At the revPBE+D3(BJ) level, SrCaTe2 (No. 123) shows an energy relative to the composition-weighted average of SrTe and CaTe in their Fm-3m forms of 24.88 meV per atom.